{"formula": "orthorhombic iron silicide FeSi2", "sg": "Cmce", "case": "Ge on the Si site, 16g site at (0.13, 0.23, 0.45), under growth conditions most favorable to the defect", "xc": "r2SCAN with HSE06 band edges", "remark": "further charges may be stable", "formation energy with Fermi level in mid gap [eV]": 0.56}
{"formula": "monoclinic Zn2Ge2AsP3", "sg": "C2", "case": "Fe on the Zn site, in the growth limit that most favours this defect", "xc": "r2SCAN with HSE06 band edges", "formation energy with Fermi level in mid gap [eV]": 1.11}
{"formula": "Pr5Si2O8(SeO3)3F", "sg": "P-1", "case": "Zr on Pr's site, site 2i at 0.35 0.47 0.26, in the growth that favours it most", "xc": "r2SCAN with HSE06 band edges", "formation energy with Fermi level in mid gap [eV]": 1.81}
{"formula": "orthorhombic barium aluminum oxide Ba2Al2O5", "sg": "Imma", "case": "Ti on the Al site, lattice site 4a (0 0 0), growth environment most favourable for its incorporation", "xc": "r2SCAN with HSE06 band edges", "remark": "The perfect crystal gains by a distortion that a defect or a carrier set off in another calculation, so it is probably unstable at 0 K, and these numbers are for the undistorted form; Its formation energy is below zero at every Fermi level, so either the crystal takes up this defect in bulk, or a competing phase that would limit it isn't listed", "formation energy with Fermi level in mid gap [eV]": -1.89}
{"formula": "wakefieldite (YVO4)", "case": "vanadium self-interstitial, in the growth limit that most favours this defect", "xc": "r2SCAN with HSE06 band edges", "remark": "further charges may be stable", "formation energy with Fermi level in mid gap [eV]": -0.61}
{"formula": "orthorhombic Pd(IO3)2", "sg": "Pbca", "case": "S on the O site, Wyckoff position 8c at (0.12, 0.68, 0.61), chemical potentials set by the host's decomposition phases", "xc": "r2SCAN+rVV10 with HSE06 band edges", "formation energy with Fermi level in mid gap [eV]": 5.93}
{"formula": "monoclinic strontium phosphide SrP2", "sg": "P21/c", "case": "C on the P site, Wyckoff 4e, fractional coordinates (0.16, 0.69, 0.33), defect formation energy minimized over allowed chemical potentials", "xc": "r2SCAN with HSE06 band edges", "formation energy with Fermi level in mid gap [eV]": 2.28}
{"formula": "triclinic Pr2MoB2O9", "sg": "P-1", "case": "Mo self-interstitial, in the growth limit that most favours this defect", "xc": "r2SCAN with HSE06 band edges", "remark": "further charges may be stable", "formation energy with Fermi level in mid gap [eV]": 3.05}
{"formula": "Cu2GeS3", "sg": "Imm2", "case": "Cu vacancy, in the growth that favours it most", "xc": "r2SCAN with HSE06 band edges", "formation energy with Fermi level in mid gap [eV]": 0.43}
{"formula": "wittichenite BiCu3S3", "case": "Cu vacancy, lattice site 4a (0.13 0.36 0.91), growth environment most favourable for its incorporation", "xc": "r2SCAN with HSE06 band edges", "formation energy with Fermi level in mid gap [eV]": 0.07}
{"formula": "CdSe", "sg": "P63mc", "case": "F on Se's site, site 2b at 1/3 2/3 0.44, in the growth that favours it most", "xc": "r2SCAN+rVV10 with HSE06 band edges", "formation energy with Fermi level in mid gap [eV]": 0.64}
{"formula": "hexagonal molybdenum nitride MoN2", "sg": "P63/mmc", "case": "S on the N site, Δμ from equilibrium with the host's decomposition products", "xc": "r2SCAN with HSE06 band edges", "formation energy with Fermi level in mid gap [eV]": 3.15}
{"formula": "B20 RuGe", "sg": "P213", "case": "C on Ge's site, in the growth that favours it most", "xc": "r2SCAN with HSE06 band edges", "formation energy with Fermi level in mid gap [eV]": 2.53}
{"formula": "Bi2Te2O5(TeO3)2", "sg": "P21/c", "case": "Sn on Bi's site, site 4e at 0.14 0.12 0.08, in the growth that favours it most", "xc": "r2SCAN with HSE06 band edges", "formation energy with Fermi level in mid gap [eV]": 1.51}
{"formula": "monoclinic tantalum palladium sulfide Ta2PdS6", "sg": "C2/m", "case": "F on the S site, Wyckoff position 4i (0.34, 0, 0.46), at the chemical potential limit that most favours the defect", "xc": "r2SCAN+rVV10 with HSE06 band edges", "formation energy with Fermi level in mid gap [eV]": 0.58}
{"formula": "cubic Ba2SrSeO6", "sg": "Fm-3m", "case": "O vacancy, in the growth limit that most favours this defect", "xc": "r2SCAN with HSE06 band edges", "remark": "further charges may be stable", "formation energy with Fermi level in mid gap [eV]": 2.09}
{"formula": "α-Si3N4", "case": "B on the N site, lattice site 2a (0 0 0.29), growth environment most favourable for its incorporation", "xc": "r2SCAN with HSE06 band edges", "formation energy with Fermi level in mid gap [eV]": 2.41}
{"formula": "tetragonal Sr3GeO5", "sg": "P4/ncc", "case": "Sr self-interstitial, in the growth limit that most favours this defect", "xc": "r2SCAN with HSE06 band edges", "remark": "further charges may be stable", "formation energy with Fermi level in mid gap [eV]": 4.03}
{"formula": "alpha-GeTe", "sg": "R3m", "case": "Zn at an interstitial site, in the growth limit that most favours this defect", "xc": "r2SCAN+rVV10 with HSE06 band edges", "formation energy with Fermi level in mid gap [eV]": 2.61}
{"formula": "orthorhombic CsLiSO4", "sg": "Pnma", "case": "H at an interstitial site, in the growth limit that most favours this defect", "xc": "r2SCAN with HSE06 band edges", "remark": "The perfect crystal gains by a distortion that a defect or a carrier set off in another calculation, so it is probably unstable at 0 K, and these numbers are for the undistorted form", "formation energy with Fermi level in mid gap [eV]": 1.58}
{"formula": "BiMgVO5", "sg": "P21/c", "case": "Sn on Bi's site, in the growth that favours it most", "xc": "r2SCAN with HSE06 band edges", "remark": "further charges may be stable", "formation energy with Fermi level in mid gap [eV]": 1.24}
{"formula": "monoclinic strontium aluminum oxide SrAl4O7", "sg": "C2/c", "case": "Mg on the Al site, at (0.12, 0.44, 0.77), Wyckoff 8f, defect E_form minimized over allowed chemical potentials", "xc": "r2SCAN with HSE06 band edges", "formation energy with Fermi level in mid gap [eV]": 0.68}
{"formula": "monoclinic BaSi7N10", "sg": "Pc", "case": "C on the N site, lattice site 2a (0.46 0.46 0.15), growth environment most favourable for its incorporation", "xc": "r2SCAN with HSE06 band edges", "remark": "further charges may be stable", "formation energy with Fermi level in mid gap [eV]": 1.36}
{"formula": "anti-ReO3 Cu3N", "case": "Zn on the Cu site, Δμ from equilibrium with the host's decomposition products", "xc": "r2SCAN with HSE06 band edges", "formation energy with Fermi level in mid gap [eV]": 0.33}
{"formula": "InAl3Sb4", "sg": "P-43m", "case": "interstitial Al, in the growth that favours it most", "xc": "r2SCAN+rVV10 with HSE06 band edges", "remark": "further charges may be stable", "formation energy with Fermi level in mid gap [eV]": 2.61}
{"formula": "Sr8PtSi2O14", "sg": "C2", "case": "Pt vacancy, in the growth that favours it most", "xc": "r2SCAN with HSE06 band edges", "remark": "further charges may be stable", "formation energy with Fermi level in mid gap [eV]": 2.41}
{"formula": "tetragonal ErPO4", "case": "Ho on the Er site, in the growth limit that most favours this defect", "xc": "r2SCAN with HSE06 band edges", "formation energy with Fermi level in mid gap [eV]": 0.02}
{"formula": "pyrite-type PtP2", "case": "Pt vacancy, in the growth limit that most favours this defect", "xc": "r2SCAN with HSE06 band edges", "remark": "further charges may be stable", "formation energy with Fermi level in mid gap [eV]": 4.47}
{"formula": "Sr3CaO4", "sg": "Cmmm", "case": "La on Sr's site, site 4f at 0.25 0.25 0.5, in the growth that favours it most", "xc": "r2SCAN with HSE06 band edges", "formation energy with Fermi level in mid gap [eV]": -1.70}
{"formula": "Ba3Sn2P4", "sg": "P21/c", "case": "Ge on P's site, site 4e at 0.47 0.07 0.28, in the growth that favours it most", "xc": "r2SCAN+rVV10 with HSE06 band edges", "formation energy with Fermi level in mid gap [eV]": 0.88}
{"formula": "ferroelectric LiNbO3", "sg": "R3c", "case": "O self-interstitial, in the growth limit that most favours this defect", "xc": "r2SCAN with HSE06 band edges", "remark": "further charges may be stable", "formation energy with Fermi level in mid gap [eV]": 2.85}
{"formula": "monoclinic Cu2Ga2TeS3", "sg": "C2", "case": "N on the Te site, in the growth limit that most favours this defect", "xc": "r2SCAN with HSE06 band edges", "formation energy with Fermi level in mid gap [eV]": 1.75}